[r²SCAN] VCoPd6 (P4/mmm): product of resistivity and electron mean free path along the least favourable axis = 16.2 ×10⁻¹⁶ Ω m²
[r2SCAN+rVV10] ordered TlAlSe0.5Te1.5 (P3m1): lowest optical-branch frequency at the BZ center (negative for an imaginary mode) = 15.90 1/cm
[r2SCAN with spin–orbit coupling] Rb4La3YS8 (R-3m): E_g (r2SCAN+SOC) = 2.80 eV
[r2SCAN+rVV10] La4SiPBr2 (P2/m): σ_abs/V for a small spherical nanoparticle in water at λ = 400–700 nm = 15 μm²/μm³, σ_abs/V for a small spherical nanoparticle in water at λ = 700–1350 nm = 19 μm²/μm³
[r²SCAN] Cu2Ag3Au4 (C2/m): mean imaginary dielectric constant ε₂ due to interband transitions at wavelengths of 800 to 2500 nm = 16
[r2SCAN with spin–orbit coupling] ScZrV2Sb2 (I4mm): m_orb(V) for M ∥ c = -0.019 Bohr magnetons, orbital moment μ_L of V for spins parallel to the a axis = -0.016 Bohr magnetons
[r²SCAN] Ba4Au3Sn (Pmm2): wavelength of the reflectance dip = 400 nm, reflectance at the dip = 27 %
[r2SCAN+rVV10] La4BiTe2S (P2/m): C11 = 106 GPa, C12 = 32.8 GPa, C13 = 50.5 GPa, C22 = 104 GPa, C23 = 49.4 GPa, C33 = 86.8 GPa
[PBEsol] RbNa2TaSe4 (I-42m), at 2 GPa: lowest optical-branch frequency at the BZ center (negative for an imaginary mode) = 38.00 1/cm, direction-averaged optical dielectric constant = 4.823, n_∞ (orientational average) = 2.196, Δn (n_e − n_o) = 0.001
[CHGNet 0.3.0 (machine-learned potential)] Ga5N3As2 (R3m) (remark: doubtful: it relaxed to a cell whose proportions differ from the given one's by over 8%): lowest optical-branch frequency at the BZ center (negative for an imaginary mode) = 34.72 1/cm
[r2SCAN+rVV10] La3BiSb2 (Immm) (remark: metallic, and in good metals electrons carry most of the heat): Pugh's ductility index (B/G) = 1.72, longitudinal wave velocity = 3.81 km/s, shear wave velocity = 2.18 km/s, Debye-averaged speed of sound = 2.43 km/s, Debye temperature θ_D = 220 K, minimal lattice thermal conductivity (k_min) = 0.42 W m-1 K-1
[r²SCAN] YIrAsO (P4/nmm): Re ε_r at 633 nm wavelength = 8.5, imaginary dielectric function ε_2(633 nm) = 6.0
[r²SCAN] LaAuGa (C2/m): unscreened intraband plasma energy = 3.52 eV, minimum unscreened ħω_p over polarizations = 2.99 eV, lowest plasmon energy = 12.46 eV, plasmonic figure of merit −ε′/ε″ at 633 nm = 0.08, solar absorptance α_s (opaque) = 44 %, luminous transmittance of a 10 nm thick film = 28 %
[HSE06 with spin–orbit coupling] Hg0.125Zn0.6875Cd0.1875S0.3125Se0.6875/Ge heterojunction, (110) orientation, at the in-plane lattice constant of Ge: barrier height for holes going from the first layer to the second layer = -1.465 eV, computed band gap of the first layer = 1.823 eV, computed band gap of the second layer = 0.716 eV
[PBEsol] ordered Si0.5Ge0.5S2 (I-4), -3% biaxial strain in the (100) plane, other dimensions held: electron effective mass = 0.65 m₀
[r²SCAN] Sc5S6 (C2/m): Re ε_r at 633 nm wavelength = -0.03, imaginary dielectric function ε_2(633 nm) = 1.4